Simulation summary

crystal  symmetry  case  functional  remark  highest power factor over relaxation time (300 K) [×10¹⁰ W/(m K² s)]  highest power factor over relaxation time (600 K) [×10¹⁰ W/(m K² s)]  highest power factor over relaxation time (900 K) [×10¹⁰ W/(m K² s)]
FNSi₂Sr₆  Fm3̄m  hole carriers  r2SCAN with spin–orbit coupling  The undoped crystal's own electrons and holes change the coefficient by 10 μV/K or more up to 10¹⁹ per cm³ at 600 K and up to 10¹⁹ at 900 K, and the second set's often at heavier doping and lower temperature too. Those values hang on the gap, and on giving electrons and holes the same relaxation time. r2SCAN usually makes a gap too narrow. HSE06 gives these bands a gap of 0.38 eV  7.5  20  33
O₄SnTi  I4₁md  hole carriers  r2SCAN with spin–orbit coupling  -  5.5  14  25
RbNaO  P4/nmm  holes  r2SCAN with spin–orbit coupling  -  17  30  31
Na(C2H5O2N)(NO3)  Cc  electrons  r2SCAN with spin–orbit coupling  The electrons are so heavy that they may hop rather than move in bands, which the calculation assumes  7.0  8.8  7.7
In₂S₃TeZn  P1  hole carriers  r2SCAN with spin–orbit coupling  -  9.2  27  41
Mo₂N₇Sr₅  P1̄  hole carriers  r2SCAN with spin–orbit coupling  The undoped crystal's own electrons and holes change the coefficient by 10 μV/K or more up to 10¹⁸ per cm³ at 900 K, and the second set's often at heavier doping and lower temperature too. Those values hang on the gap, and on giving electrons and holes the same relaxation time. r2SCAN usually makes a gap too narrow. HSE06 gives these bands a gap of 2.09 eV; The holes are so heavy that they may hop rather than move in bands, which the calculation assumes  2.7  1.9  1.3
pyrochlore Ca₂O₇Ta₂  -  electrons as charge carriers  HSE06 with spin–orbit coupling  -  9.1  20  24
MgO₄RhSc  Imma  hole carriers  HSE06 with spin–orbit coupling  -  5.3  17  27